Computed values

Within r2SCAN, Cu1 Fe1 O5 V1 in No. 58 is found to have an altermagnetic (AM) stabilisation energy ΔE = min(E_non-AM) − min(EAM) of -63.1 meV per magnetic atom.